Computed values

Task: estimate the r²SCAN result for the niobium monoboride/gallium nitride (000-1) interface.
Answer: areal energy density of the interface 1.31 J m⁻²

Task: estimate the r2SCAN+rVV10 result for melt-quenched amorphous Ta2O5-TiO2-SiO2 (26.8 mol% TiO2 and 15.7 mol% SiO2, balance Ta2O5) (remark: a learned potential made the glass).
Answer: Cahill–Pohl κ_min at 300 K 0.83 W m⁻¹ K⁻¹, high-temperature minimum thermal conductivity (Cahill model) 0.91 W m⁻¹ K⁻¹, longitudinal sound velocity 4.39 km/s and transverse sound velocity v_t 2.42 km/s

Task: estimate the HSE06 result for rhombohedral BaMgCu2 (No. 166) (in the BaMgAu2 lattice).
Answer: lowest zone-centre optic mode frequency (negative when imaginary) 58.19 cm⁻¹

Task: estimate the r²SCAN result for monoclinic Rb2PaF7 (No. 15).
Answer: elastic shear modulus 13.7 GPa, Young's modulus (Y) 36.8 GPa, Poisson's ratio 0.34, density 5.35 g cm⁻³, modulus of hydrostatic compression 38.4 GPa and universal anisotropy index (5G_V/G_R + K_V/K_R − 6) 2.1

Task: estimate the r²SCAN result for LiNdO2 (P21/c).
Answer: optical dielectric constant calculated with r2SCAN 4.10

Task: estimate the r²SCAN result for rhombohedral Na3Pt10Si5 (No. 155).
Answer: mean atoms-in-molecules (AIM) basin volume for Na 9.2 Å³, mean atoms-in-molecules (AIM) basin volume for Pt 22.9 Å³ and mean atoms-in-molecules (AIM) basin volume for Si 9.6 Å³

Q: What does r²SCAN give for monoclinic Ba4AlNbO8 (No. 14)?
A: The avg. Bader charge (Ba) is 1.57 e, the avg. Bader charge (Al) is 2.53 e, the avg. Bader charge (Nb) is 2.80 e and the avg. Bader charge (O) is -1.45 e.

Task: estimate the r²SCAN result for monoclinic SrCa2Mg2 (No. 11) (remark: metallic, and in good metals electrons carry most of the heat).
Answer: K/μ 2.19, longitudinal wave velocity 4.16 km/s, S-wave velocity V_S 2.22 km/s, average acoustic velocity 2.48 km/s, T_Debye 223 K and lower limit of lattice thermal conductivity 0.44 W m⁻¹ K⁻¹

Task: estimate the r²SCAN result for monoclinic MgTeO4 (No. 14) (at a temperature of 300 K).
Answer: frequency at 50% cumulative lattice thermal conductivity for 100 nm grains 122 cm⁻¹ and frequency at 90% cumulative lattice thermal conductivity for 100 nm grains 277 cm⁻¹

Task: estimate the r2SCAN shifted to the HSE06 gap result for rhombohedral NaBi2SbO6 (No. 146).
Answer: photon energy at which the direct absorption coefficient reaches 1 μm⁻¹ 4.44 eV, calculated blueshift of the absorption onset from the bandgap 0.09 eV, photon energy at which the direct absorption coefficient reaches 10 μm⁻¹ 4.45 eV, coefficient of direct absorption for 589 nm light 0.00 per μm and ideal solar conversion efficiency of a 0.5 micron thick PV cell without phonon-assisted absorption 0.0 %

Q: What does r2SCAN+rVV10 give for In15AlN16 (I-43m)?
A: The net spin moment is 0.00 Bohr magnetons per atom.

Task: estimate the r2SCAN+rVV10 with HSE06 band edges result for a S-for-O substitution in cubic Ba4O3 (No. 215) (at the chemical potential limit most favorable to the defect).
Answer: defect formation energy ΔH_D,q (q = -2, E_F = E_V) 2.53 eV

Q: What does r²SCAN give for orthorhombic Hf2TiNiCu2Al3 (No. 38)?
A: The maximum ρλ over the transport axes is 52.5 ×10⁻¹⁶ Ω m².

Task: estimate the r²SCAN result for orthorhombic RuRh2Al8 (No. 71).
Answer: N(E_F) 0.27 per eV per atom

Q: What does HSE06 + spin-orbit coupling give for n-type conduction in hexagonal TlMo3Te3 (No. 176)?
A: The absolute Seebeck coefficient S(T = 300 K) at doping level N = 1e+18 cm⁻³ is 25 uV/K, the absolute Seebeck coefficient S(T = 300 K) at doping level N = 1e+19 cm⁻³ is 22 uV/K, the absolute Seebeck coefficient S(T = 300 K) at doping level N = 1e+20 cm⁻³ is -22 uV/K and the absolute Seebeck coefficient S(T = 300 K) at doping level N = 1e+21 cm⁻³ is -24 uV/K.

Q: What does HSE06 give for the (01-15) surface of BaNi2V2O8 (R-3) (ending in O over 2 O, from the bulk band edges)?
A: The valence band maximum below the vacuum level is 7.98 eV.

Task: estimate the r2SCAN+rVV10 result for monoclinic AgTeSe3 (No. 12).
Answer: imaginary part of the dielectric constant due to interband transitions at 0.5 eV 5.5, imaginary part of the dielectric constant due to interband transitions at 0.75 eV 4.1, imaginary part of the dielectric constant due to interband transitions at 1 eV 3.6, imaginary part of the dielectric constant due to interband transitions at 1.25 eV 3.2, imaginary part of the dielectric constant due to interband transitions at 1.5 eV 3.4 and imaginary part of the dielectric constant due to interband transitions at 2 eV 5.3

Task: estimate the PBEsol result for hexagonal Hf4AsN2S (No. 187).
Answer: electrical resistivity at 300 K 28.0 μΩ cm

Q: What does r2SCAN+rVV10 with HSE06 band edges give for a Sb-on-La antisite defect in monoclinic LaSb3Te6 (No. 11) (at the chemical potential limit most favorable to the defect) (remark: further charges may be stable)?
A: The defect formation energy ΔH_D,q (q = 0, E_F = E_V) is 0.09 eV.

Task: estimate the r2SCAN with HSE06 band edges result for H in an interstitial position in hexagonal Sr5V3O12F (No. 176) (at the chemical potential limit most favorable to the defect) (remark: further charges may be stable).
Answer: defect formation energy ΔH_D,q (q = +1, E_F = E_V) -2.17 eV, defect formation energy ΔH_D,q (q = 0, E_F = E_V) 1.92 eV and defect formation energy ΔH_D,q (q = -1, E_F = E_V) 6.07 eV

Task: estimate the r²SCAN result for monoclinic Ag3V4S8 (No. 8).
Answer: elastic tensor component C46 2.1 GPa

Task: estimate the r2SCAN+U+rVV10 result for monoclinic Fr6Co2O5 (No. 8).
Answer: Co spin moment magnitude (with SOC) 2.34 Bohr magnetons

Task: estimate the r²SCAN result for Ti6FeS2 (P-62m).
Answer: magnetic transition temperature from mean-field theory (MFT) 245 K, paramagnetic Curie temperature θ_p 245 K and width of the magnon spectrum 187 meV

Task: estimate the r2SCAN+rVV10 result for (NH4)2C2O4·H2O (P21212).
Answer: calculated lowest direct bandgap 3.76 eV

Task: estimate the r2SCAN+rVV10 result for P21/m MoTe2(001) on Pna21 ZnGeN2(100).
Answer: minimum atom–atom distance between film and substrate 2.36 Å and interfacial dipole shift -0.382 eV

Q: What does r2SCAN+rVV10 give for monoclinic TlPb3O3F (No. 6)?
A: The net spin moment is 0.00 Bohr magnetons per atom.

Q: What does r²SCAN give for BiTh2N2 (I4/mmm)?
A: The formation energy per atom is -1.73 eV per atom.

Task: estimate the r²SCAN result for tetrarooseveltite (BiAsO4).
Answer: constant-volume specific heat capacity at 298 K 0.326 kJ/(kg K)

Q: What does r2SCAN with HSE06 band edges give for an O-for-F substitution in matlockite-type SrClF?
A: The zero-phonon line (ZPL) for electron capture at q = 0 is 4.82 eV, the Franck–Condon shift for electron capture at charge 0 is 1.46 eV, the mean energy of the phonons coupled to electron capture by a center of charge 0 is 26 meV, the Huang–Rhys factor S (lower bound, electron capture, q = 0) is 56.3, the classical nonradiative multiphonon (NMP) barrier for electron capture in charge state 0 is 1.92 eV and the emission peak energy for radiative electron capture in charge state 0 is 3.35 eV.

Q: What does r²SCAN give for calcite-type AlBO3 (No. 167)?
A: The formation energy per atom is -2.96 eV per atom.

Q: What does r²SCAN give for tetragonal GaAlAs2 (No. 115) (shear strain of +5.4% between the [100] and [001] directions) (remark: without LO-TO splitting)?
A: The maximum zone-center phonon frequency (no LO-TO splitting) is 394 cm⁻¹.

Task: estimate the r²SCAN result for CeNi9Ge4 (I4/mcm).
Answer: 5d-projected electron count per Ce site in the occupied bands 2.3, band center ε_5d − E_F of occupied Ce states -3.03 eV, 4f-projected electron count per Ce site in the occupied bands 1.2, band center ε_4f − E_F of occupied Ce states -0.40 eV, 3d-projected electron count per Ni site in the occupied bands 8.9 and band center ε_3d − E_F of occupied Ni states -2.06 eV